compound & symmetry & theory & result \\
\hline
InNi2Y & P63/mmc, #194 & MACE-MPA-0 (machine-learned potential) & conventional cell volume (8 atoms) 146.4 Å³ \\
Co2VHfB6 & C2/m, #12 & MACE-MPA-0 (machine-learned potential) & conventional cell volume (Z = 4) 339.0 Å³ \\
Sr2SbPO6 & Fm-3m, #225 & MACE-MPA-0 (machine-learned potential) & conventional cell volume (Z = 4) 515.8 Å³; volume per atom 12.89 Å³ \\
BiNbK2O6 & Fm-3m, #225 & DFT (PBEsol) & conventional cell volume 541.8 Å³; number of formula units Z 4 \\
Ge2As2O & Cmc21, #36 & MACE-MPA-0 (machine-learned potential) & conventional cell volume (Z = 4) 448.3 Å³ \\
CoIn & P6/mmm & DFT (PBEsol) & conventional cell volume (6 atoms) 100.6 Å³; volume per atom 16.77 Å³ \\
Ba3As2P & P-62m, #189 & optB88-vdW & conventional cell volume 422.0 Å³; number of formula units Z 2 \\
chalcopyrite GaCuSe2 & I-42d, #122 & DFT (PBE) & conventional cell volume 362.3 Å³; number of formula units Z 4; volume per atom 22.64 Å³ \\